According to r2SCAN + SOC, NiPd$_5$Cu$_2$ [Pbam, No. 55] has a spin-only magnetisation of 0.21 T.
According to r2SCAN, η6-Cu$_5$Sn$_4$ has an enthalpy of formation of 0.03 eV/atom.
According to CAM-B3LYP, BeZn3Te4 [P-43m] has a calculated E$_g$^dir of 5.122 eV.
According to HSE06, CsRbAl$_2$S$_4$ [C2, No. 5] has a calculated electronic band gap of 4.43 eV.
At the TASK level, Sr4O2I3Br [Cm] shows a calculated electronic band gap of 5.38 eV.
According to r2SCAN, MoRh6Pt [P4/mmm] has a real permittivity ε′ at 633 nm of -24 and an imaginary relative permittivity (2nk) at 633 nm of 42.
According to HSE06, the hydrogen-phosphorus pair (H$_\text{i}$–P$_\text{C}$) in 4H-silicon carbide has a total magnetization for charge state q = +2 of 0 μ_B and a total magnetization for charge state q = 0 of 0 μ_B.
According to r2SCAN+rVV10, TlHoSe2 [R-3m] has a 298 K rms displacement ⟨u_c²⟩^(1/2) of thallium atoms of 0.149 Å, an rms thermal displacement of Tl atoms normal to the c axis at 298 K of 0.147 Å, a 298 K rms displacement ⟨u_c²⟩^(1/2) of holmium atoms of 0.103 Å, an rms thermal displacement of Ho atoms normal to the c axis at 298 K of 0.088 Å, a 298 K rms displacement ⟨u_c²⟩^(1/2) of selenium atoms of 0.098 Å and an rms thermal displacement of Se atoms normal to the c axis at 298 K of 0.095 Å.
According to PBEsol+DMFT, HfMnRhFe [F-43m, No. 216] has a largest screened d-shell local moment in the paramagnetic phase of 3.677 μ_B and a maximum short-time (τ = 0) d-shell moment of 3.820 μ_B.
At the r2SCAN level, a RuW/a-ZrO$_2$ stack (remark: a learned potential made the glass; this method failed a lab check: effective work function on HfO₂) shows an eWF of 4.186 eV.
At the r2SCAN level, Sr2Ga2SiO7 [P21] (at 300 K) shows a phonon thermal conductivity (κ$_{ph}$) of 2.6 W/(m K), a lattice thermal conductivity without isotope scattering of 2.6 W/(m K), a lattice thermal conductivity κ$_L$ for 100 nm grains of 1.8 W/(m K), a lattice heat diffusivity of 1.2 mm²/s, a volumetric heat capacity at constant volume of 2.18 MJ/(m³ K) and a heat-capacity-weighted anharmonic linewidth-to-frequency ratio in percent of 2.6.
According to LDA, a (0001)-oriented CoAl$_3$ surface [P6$_3$/mmc, No. 194] (15.0 Å film) (remark: doubtful: it includes the strain energy of another functional's geometry) has a surface energy γ of 1.78 J/m².